DFT results

When orthorhombic Co2FeB (Pnma) is calculated with r²SCAN, the shortest Co–B distance is 2.03 Å and the shortest Fe–B distance is 2.14 Å. We ran r2SCAN+rVV10 on Cu(NH3)2Cl2 (Cmcm) and found that its shortest N–H distance is 1.02 Å, its shortest Cu–N distance is 1.96 Å and its shortest Cu–Cl distance is 2.36 Å. When triclinic PdNi2Se4 (P-1) is calculated with r²SCAN, the shortest Ni–Se distance is 2.34 Å and the shortest Pd–Se distance is 2.54 Å. When trigonal Nb2ScK3O8 (P-3m1) is calculated with r²SCAN, the shortest Nb–O distance is 1.79 Å, the shortest Sc–O distance is 2.12 Å and the shortest K–O distance is 2.49 Å. We ran r2SCAN+rVV10 on FrTaSiS5 (P-1) and found that its shortest Si–S distance is 2.10 Å, its shortest Ta–S distance is 2.32 Å and its shortest Fr–S distance is 3.55 Å. We ran r2SCAN+U on trigonal InCoNaF6 (P-31c) and found that its shortest Co–F distance is 2.05 Å, its shortest In–F distance is 2.09 Å and its shortest Na–F distance is 2.32 Å. When monoclinic FePrGe2O7 (P21/c) is calculated with r2SCAN+U, the shortest Ge–O distance is 1.71 Å, the shortest Fe–O distance is 1.90 Å and the shortest Pr–O distance is 2.39 Å. When monoclinic VTa2C2 (C2/m) is calculated with r²SCAN, the shortest V–C distance is 1.99 Å and the shortest Ta–C distance is 2.13 Å. We ran r²SCAN on TiNb4Mo (P-3m1) and found that its nearest-neighbour Nb–Nb distance is 2.72 Å and its shortest Ti–Mo distance is 2.74 Å. We ran r2SCAN+rVV10 on triclinic C19H25NO8 (P1) and found that its shortest H–N distance is 1.02 Å, its shortest C–H distance is 1.08 Å, its shortest C–O distance is 1.21 Å and its nearest-neighbour C–C distance is 1.39 Å. We ran r²SCAN on cubic TiCo2Ge (Fm-3m) and found that its shortest Co–Ge distance is 2.51 Å and its shortest Co–Ti distance is 2.51 Å. When brucite Mg(OH)2 (P-3m1) is calculated with r2SCAN+rVV10, the shortest O–H distance is 0.96 Å and the shortest Mg–O distance is 2.09 Å. We ran r2SCAN+rVV10 on CaTiSe3 (P63/mmc) and found that its shortest Ti–Se distance is 2.53 Å and its shortest Ca–Se distance is 3.41 Å. We ran r2SCAN+rVV10 on Cs2RbInO3 (C2/m) and found that its shortest In–O distance is 2.04 Å, its shortest Rb–O distance is 2.72 Å and its shortest Cs–O distance is 2.86 Å. When AgCuO2 (C2) is calculated with r2SCAN+U, the shortest Cu–O distance is 1.94 Å and the shortest Ag–O distance is 2.13 Å. When CeCm3N4 (Cmmm) is calculated with r²SCAN, the shortest Ce–N distance is 2.51 Å and the nearest-neighbour distance d(Cm–N) is 2.52 Å.